First-principles data

## Zn2CdO3 (Cc)
r²SCAN results
largest shear thickness coupling k2: 16.1 %
largest clamped film e31f: 1.14 C/m²
largest harvesting figure: 12.9 GPa